Computed values

Task: estimate the r2SCAN meta-GGA result for ThRu$_4$As$_{10}$P$_2$ [Pmmm].
Answer: phonon mean free path at which the normalized cumulative κ$_L$ reaches 0.5 (BTE with r2SCAN, T = 300 K) 15.6 nm, lattice contribution to the thermal conductivity at 300 K (directional average, single isotope per element, r2SCAN + BTE) 3.92 W/m-K and four-phonon scattering fraction for heat-carrying modes at 300 K from the Boltzmann transport equation with r2SCAN 4.5 %

Q: What does r2SCAN+rVV10 give for stannite Cu$_2$HgGeTe$_4$?
A: The phonon mean free path at which the normalized cumulative κ$_L$ reaches 0.5 (BTE with r2SCAN, T = 300 K) is 77.2 nm and the four-phonon scattering fraction for heat-carrying modes at 300 K from the Boltzmann transport equation with r2SCAN is 22.0 %.